First-principles data

Na3ReCl7 (No. 8) | r2SCAN+rVV10 | energy above the convex hull: 79 meV/atom | cohesive energy (E_coh): 3.41 eV/atom | crystallographic density Dx: 2.77 g/cc | spin-orbit-corrected formation energy per atom: -1.532 eV/atom
TaMoCu3Ni3 (No. 187), (1,1) superlattice | MS-B86bl (remark: doubtful: it includes the strain energy of another functional's geometry) | formation energy: 0.09 eV/atom
CoPt4 (No. 166) | r2SCAN+SOC | MAE per unit volume: 5.12 MJ/m³ | MAE: 2.3 meV per magnetic atom
rock-salt CrN (Fm-3m) | r2SCAN meta-GGA | bulk modulus divided by modulus of rigidity: 1.38 | longitudinal elastic wave velocity (vl): 9.23 km s⁻¹ | vt: 5.60 km s⁻¹ | average sound velocity: 6.19 km s⁻¹ | θ_Debye: 890 K | minimal lattice thermal conductivity (k_min): 2.7 W/(m·K)
ScSnO2 (No. 166) | GGA-PBEsol | atomic volume: 14.7 Å3/atom
NiBO3 (No. 167) | r2SCAN+U | magnetization: 0.28 T | spin polarization at the Fermi level: 100 %
K2U2PuSe6 (No. 12) | r2SCAN+rVV10 | net magnetic moment μ: 0.00 μB/atom
Sr2CoPdO5 (Cmc21) | r2SCAN+U | energy above the convex hull: 94 meV/atom | crystallographic density Dx: 5.98 g/cc